1. Zn2SnN3 [Cmc21]: r2SCAN+rVV10 cell volume 306.0 Å³, number of atoms in the cell 24, volume per atom 12.75 Å³
2. BaAlGaSe4 [Ama2]: PBEsol cell volume (Z = 4) 785.0 Å³
3. HfAuCoZn [F-43m]: PBEsol (remark: not the ground state) cell volume (Z = 4) 244.9 Å³
4. Ca2RuIrGaSi [Pmm2]: HSE06 cell volume 125.1 Å³, number of formula units Z 1
5. double perovskite Ba2TmRuO6: r²SCAN cell volume 569.6 Å³, number of atoms in the cell 40
6. Ba2As3P4Br [P21/m]: r2SCAN+rVV10 cell volume (20 atoms) 542.2 Å³
7. silicon(IV) oxide [R32]: r2SCAN0 cell volume (hexagonal axes) 425.5 Å³, number of formula units Z 9, volume per atom 15.76 Å³
8. Pb2GeS4 [Ibam]: r²SCAN cell volume 852.3 Å³, number of atoms in the cell 28
9. ordered Cs2Mg0.5Cd0.5Sn [Cm]: PET-OMAD-S (machine-learned potential) cell volume 2120 Å³, number of atoms in the cell 48
10. RuAu [Fddd]: OFR2 cell volume 241.3 Å³, number of formula units Z 8
11. CsKRb2Li4Te4 [I4mm]: PBEsol cell volume 755.9 Å³, number of formula units Z 2
12. In3TePS [P3m1]: TM cell volume 140.3 Å³, number of atoms in the cell 6, volume per atom 23.38 Å³
13. Ag2ZnAsSe3S [P1]: r²SCAN cell volume 197.4 Å³, number of formula units Z 1, volume per atom 24.67 Å³
14. Sc4Fe3Pd [Cmmm]: PET-OMat-S (machine-learned potential) (remark: doubtful: it relaxed to a cell whose proportions differ from the given one's by over 8%) cell volume (16 atoms) 254.5 Å³, volume per atom 15.91 Å³
15. Ta3O8 [Pmma]: r²SCAN cell volume (44 atoms) 591.2 Å³
16. CaRhBi2 [P4/nmm]: r2SCAN+rVV10 cell volume 202.6 Å³, number of atoms in the cell 8
17. YTi2Ga2 [I4/mmm]: r²SCAN cell volume (10 atoms) 196.4 Å³
18. Mg4SnSe5 [Immm]: MS1 cell volume 442.3 Å³, number of formula units Z 2
19. YRh2Ga3 [P6/mmm]: AM05 cell volume (6 atoms) 99.57 Å³
20. MgTi2O2(PO4)2 [P21/c]: r2SCAN+rVV10 cell volume (30 atoms) 342.6 Å³
21. GaAl2AsSb2 [Pm]: PW91 cell volume (Z = 2) 337.9 Å³
22. MgIr8 [I4/mmm]: r²SCAN cell volume 258.7 Å³, number of atoms in the cell 18
23. LiNb2O5(OH) [Pmn21]: r2SCAN+rVV10 cell volume (Z = 2) 210.4 Å³, volume per atom 10.52 Å³
24. La3Pd2Sn3 [Cmcm]: r²SCAN cell volume (32 atoms) 851.5 Å³
25. Zn4HgSTe4 [R3m]: r2SCAN+D4 cell volume (hexagonal axes, 30 atoms) 828.8 Å³
26. Ca2CdSO6 [R-3]: PBEsol cell volume (hexagonal axes, 30 atoms) 332.0 Å³
27. ZrV2WN2 [I-4m2]: PBEsol cell volume 557.1 Å³, number of atoms in the cell 48, volume per atom 11.61 Å³
28. chalcopyrite zinc germanium diphosphide [I-42d]: revTPSS cell volume (Z = 4) 319.5 Å³
29. ZrIrAs [P42/mmc]: r2SCAN+SOC cell volume (6 atoms) 117.7 Å³, volume per atom 19.61 Å³
30. beta-ferrous sulphate: r2SCAN+U cell volume (24 atoms) 286.3 Å³
31. Zr3Se5 [Cc]: r2SCAN+rVV10 cell volume 1541 Å³, number of atoms in the cell 64
32. Ga4TeSe2S [R3m]: LDA cell volume (hexagonal axes) 572.8 Å³, number of formula units Z 3